We ran PBEsol+D3(BJ) on Cd4Mg2Se3STe2 [C2, monoclinic] and found that its conduction-band effective mass is 0.10 mₑ.
We ran DFT-r2SCAN on Cu2ZnSnS4 [Pmn21] and found that its conduction-band effective mass is 0.15 mₑ.
We ran r²SCAN+rVV10 on LiMgBN2 [I-4m2] and found that its conduction-band effective mass is 0.47 mₑ.
We ran r²SCAN+rVV10 on C2H2AgN3 [P-1] and found that its conduction-band effective mass is 0.76 mₑ.
We ran r²SCAN+rVV10 on C8H7BrO2Ru [P-1] and found that its conduction-band effective mass is 3.30 mₑ.
We ran r²SCAN+rVV10 on Cs2CdBr4 [Pnma] and found that its conduction-band effective mass is 0.44 mₑ.
When the europium gadolinium beryllium oxide EuGd2BeO5 [P21/c, monoclinic] is calculated with DFT-r2SCAN, the conduction-band effective mass is 5.50 mₑ.
We ran HISS+SOC on the strontium lanthanum fluoride SrLaF5 [C2/c, monoclinic] and found that its conduction-band effective mass is 0.76 mₑ.
When Pb4S2SeTe [P4mm] is calculated with DFT-r2SCAN, the conduction-band effective mass is 0.91 mₑ.
We ran DFT (LDA) on SO2 [Aea2, orthorhombic] (at 6 GPa) and found that its conduction-band effective mass is 1.23 mₑ.
When NiSbBO5 [C2/c, monoclinic] is calculated with r²SCAN+U, the conduction-band effective mass is 18.00 mₑ.
We ran r²SCAN+rVV10 on the calcium tin bromide Ca3SnBr8 [R-3m, rhombohedral] and found that its conduction-band effective mass is 0.85 mₑ.
We ran r²SCAN+rVV10 on C14H11ClO2 [P-1] and found that its conduction-band effective mass is 8.00 mₑ.
When the rubidium barium bromide Rb2Ba3Br8 [C2/m, monoclinic] is calculated with r²SCAN+rVV10, the conduction-band effective mass is 0.45 mₑ.
We ran r²SCAN+rVV10 on SnSb3As [Cc, monoclinic] and found that its conduction-band effective mass is 0.18 mₑ.
We ran r²SCAN+rVV10 on CuZn2GaTe4 [I-42m] and found that its conduction-band effective mass is 0.23 mₑ.